{"compound": "lanthanum gold oxide LaAuO2", "space_group": "R-3m", "method": "optPBE-vdW", "unit cell volume (hexagonal axes, 12 atoms) [Å³]": 237.7, "volume per atom [Å³]": 19.81}
{"compound": "lithium strontium tantalum oxide LiSrTaO4", "space_group": "P4/nmm", "method": "r2SCAN meta-GGA", "unit cell volume [Å³]": 177.8, "number of atoms in the cell": 14, "volume per atom [Å³]": 12.70}
{"compound": "vanadium tin phosphide V6SnP", "space_group": "Pm-3", "method": "r2SCAN meta-GGA", "unit cell volume (Z = 1) [Å³]": 109.0}
{"compound": "Cu2SSe", "space_group": "P3m1", "method": "GGA-PBEsol", "cell volume (12 atoms) [Å³]": 210.1}
{"compound": "iron oxide Fe13O15", "space_group": "P-1", "method": "r²SCAN+U", "unit cell volume [Å³]": 295.4, "number of formula units Z": 1}
{"compound": "Lu-Ni-Ga-Zn compound Lu3NiGa2Zn3", "space_group": "P-62m", "method": "GGA-PBEsol", "unit cell volume [Å³]": 158.8, "number of atoms in the cell": 9}
{"compound": "ThNF", "space_group": "R-3m", "method": "r²SCAN+rVV10", "cell volume V (hexagonal axes, Z = 6) [Å³]": 279.9}
{"compound": "magnesium cadmium sulfide MgCd3S4", "space_group": "Pmn21", "method": "r²SCAN+rVV10", "cell volume [Å³]": 389.9, "number of atoms in the cell": 16}
{"compound": "Sc2Te2S", "space_group": "Fddd", "method": "r²SCAN+rVV10", "cell volume (Z = 16) [Å³]": 2115}
{"compound": "SrPtH2", "space_group": "R-3m", "method": "GGA-PBEsol", "volume of the conventional unit cell (hexagonal axes, 12 atoms) [Å³]": 192.2}
{"compound": "iron palladium", "space_group": "R-3m", "method": "MEAM (force field)", "cell volume V (hexagonal axes) [Å³]": 82.11, "number of formula units Z": 3}
{"compound": "C12H6N2O2S2", "space_group": "P21/c", "method": "r²SCAN+D3(BJ)", "cell volume V [Å³]": 539.2, "number of formula units Z": 2}
{"compound": "gold tantalum tungsten telluride AuTaWTe5", "space_group": "P2/m", "method": "r²SCAN+rVV10", "volume of the unit cell [Å³]": 437.0, "number of formula units Z": 2}
{"compound": "tantalum niobium vanadium sulfide Ta2NbVS8", "space_group": "Pmm2", "method": "rVV10", "cell volume V (Z = 1) [Å³]": 236.4, "volume per atom [Å³]": 19.70}
{"compound": "potassium sulphide", "space_group": "Pnma", "method": "GGA-PBEsol", "unit-cell volume [Å³]": 357.8, "number of formula units Z": 4, "volume per atom [Å³]": 29.81}
{"compound": "Ca2CdPSb", "space_group": "Cmc21", "method": "r2SCAN meta-GGA", "cell volume (Z = 4) [Å³]": 541.7}